First-principles data

According to r2SCAN+rVV10, CsCuCrTeSe2 in P21/m, no. 11 has an absolute value of the nuclear quadrupole coupling constant of copper of 20.6 MHz, a max. NQR freq. (Cu) of 10.5 MHz, a zz component of the Cr electric-field-gradient tensor in its principal axis system of 1.68 ×10²¹ V/m², a Cr quadrupolar asymmetry parameter ηQ of 0.31, an absolute value of the nuclear quadrupole coupling constant of chromium of 6.08 MHz and a max. NQR freq. (Cr) of 3.09 MHz.
At the HSE06 hybrid DFT level, sulfur replacing oxygen in C6H5K2NaO7 (sodium dipotassium citrate) in P-1, no. 2 (site 2i at 0.41 0.09 0.2) shows a transition level ε(2+/1+) measured from the VBM of 0.50 eV, a transition level ε(2+/1+) measured down from the CBM of 5.74 eV, a transition level ε(1+/0) measured from the VBM of 0.98 eV and a transition level ε(1+/0) measured down from the CBM of 5.26 eV.